Calculated properties

With DFT (r2SCAN), we obtain for Al4Rh3Ru (space group Pmmm) a zz component of the Ru electric-field-gradient tensor in its principal axis system of -6.20 ×10²¹ V/m², an asymmetry parameter of the electric field gradient at Ru of 0.08, an absolute value of eQV_zz/h at the ruthenium nucleus of 68.9 MHz and a Ru NQR frequency ν_NQR (highest line) of 20.6 MHz.
Calculations on Fe5MnO24P6 (space group P1) with r2SCAN+U yield a zz component of the Mn electric-field-gradient tensor in its principal axis system of -8.91 ×10²¹ V/m², an asymmetry parameter of the electric field gradient at Mn of 0.27, an absolute value of eQV_zz/h at the manganese nucleus of 71.1 MHz and a Mn NQR frequency ν_NQR (highest line) of 21.0 MHz.